Simulation summary

r²SCAN gives an AuSr/amorphous HfO2 stack (remark: a learned potential made the glass; this method failed a lab check: effective work function on HfO₂) an effective work function of the metal on the dielectric of 3.35 eV. r²SCAN gives FeGa on amorphous HfO2 (remark: a learned potential made the glass; this method failed a lab check: effective work function on HfO₂) an effective work function of the metal on the dielectric of 3.98 eV. r²SCAN gives a crystalline Mo3Zr/amorphous ZrO2 stack (remark: a learned potential made the glass; this method failed its lab check) an effective work function of the metal on the dielectric of 3.658 eV. r²SCAN gives a crystalline V3TiN4/amorphous HfO2 stack (remark: a learned potential made the glass; this method failed its lab check) an effective work function of the metal on the dielectric of 3.971 eV.